{"compound": "C₁₆H₂₂N₈O", "space_group": "C2, monoclinic", "method": "r2SCAN+rVV10", "principal component of the electric field gradient at the oxygen site [×10²¹ V/m²]": -11.3, "asymmetry parameter of the electric field gradient at O": 0.81, "magnitude of C_Q(O) [MHz]": 6.98, "max. NQR freq. (O) [MHz]": 1.90}
{"compound": "SrIn₂Ge", "space_group": "P2₁/m, monoclinic", "method": "r2SCAN meta-GGA", "principal component of the electric field gradient at the strontium site [×10²¹ V/m²]": 2.15, "asymmetry parameter of the electric field gradient at Sr": 0.06, "magnitude of C_Q(Sr) [MHz]": 15.9, "max. NQR freq. (Sr) [MHz]": 2.64, "principal component of the electric field gradient at the germanium site [×10²¹ V/m²]": -2.19, "asymmetry parameter of the electric field gradient at Ge": 0.99}
{"compound": "Ru₃Al₂B₂", "space_group": "Cmmm, orthorhombic", "method": "r2SCAN meta-GGA", "principal component of the electric field gradient at the aluminum site [×10²¹ V/m²]": 0.41, "asymmetry parameter of the electric field gradient at Al": 0.41, "magnitude of C_Q(Al) [MHz]": 1.47, "max. NQR freq. (Al) [MHz]": 0.428, "principal component of the electric field gradient at the boron site [×10²¹ V/m²]": -0.45, "asymmetry parameter of the electric field gradient at B": 0.40}
{"compound": "BaPd₃O₄", "space_group": "Pm3̄n, cubic", "method": "r2SCAN meta-GGA", "principal component of the electric field gradient at the barium site [×10²¹ V/m²]": 0.00, "principal component of the electric field gradient at the oxygen site [×10²¹ V/m²]": -16.5, "asymmetry parameter of the electric field gradient at O": 0.00, "magnitude of C_Q(O) [MHz]": 10.2, "max. NQR freq. (O) [MHz]": 3.06}